Simulation summary

* CaH (space group P4/nmm): r2SCAN+rVV10 total magnetic moment 0.00 μB/formula unit
* beta-RbCrCl3 (space group C2/m): DFT-PBEsol (remark: not the ground state) total magnetic moment 4.0 μB/formula unit
* Mg5SiP2 (space group C2/c): DFT-r2SCAN magnetic moment 0.00 μB per formula unit
* Y4Si2O7N2 (space group P21/c): DFT-r2SCAN total magnetic moment 0.00 μB per formula unit
* PtTh2NCl (space group P-3m1): r2SCAN+rVV10 magnetic moment 0.00 μB per formula unit
* Gd2MnFeO6 (space group P2_1/c): r2SCAN+U+rVV10 (remark: the magnetic order is undecided) magnetic moment 0.00 μB/formula unit
* CeNiBC (space group P4/nmm): DFT-r2SCAN (remark: the magnetic order is undecided) total magnetic moment per formula unit 0.35 μB
* VAg3 (space group I4/mmm): WC (remark: not the ground state) net moment 2.74 μB/formula unit
* Tl2BaHgF6 (space group R-3): r2SCANh net magnetisation per formula unit 0.00 μ_B
* C16 Zr2Ni: r2SCAN+D3 net magnetisation per formula unit 0.00 μ_B
* Ca3Gd2Nb5N10 (space group R-3m): DFT-r2SCAN (remark: the magnetic order is undecided) total magnetic moment 0.00 μB per formula unit
* C15 HfCo2 (space group Fd-3m): AM05 net magnetisation per formula unit 0.4 μ_B
* RuO3 (space group P2_1/c): r2SCAN+rVV10 net moment 0.00 μB/formula unit
* HfMoC2 (space group Pnma): DFT-r2SCAN total magnetic moment 0.00 μB per formula unit
* Cs2NiO2 (space group I4/mmm): r2SCAN+U total spin moment per formula unit 0.00 μB
* HfPt5As (space group P4/mmm): DFT-r2SCAN total magnetic moment 0.00 μB per formula unit
* Sc2Co2MnFeGe4 (space group C222): DFT-r2SCAN (remark: not the ground state) magnetic moment per formula unit 8.75 μB
* Ta2NbN3 (space group P-62m): DFT-r2SCAN net magnetic moment 0.00 μB/formula unit
* KYNi4Ge4 (space group P4/mmm): DFT-r2SCAN total magnetic moment 0.00 μB/formula unit
* MgZr2Cu (space group P4/mmm): revTPSS magnetic moment per formula unit 0.00 μB
* Y2Th2N3 (space group R-3m): DFT-r2SCAN (remark: the magnetic order is undecided) net moment per formula unit 0.85 μB
* LiSr2ReO6 (space group R-3): DFT-r2SCAN net moment 0.00 μB/formula unit
* TiAgAu (space group I4mm): MN15-L (remark: another spin order may be lower) total spin moment 0.73 μB per formula unit
* BiGaO3 (space group Pc): r2SCAN+rVV10 magnetic moment 0.00 μB/formula unit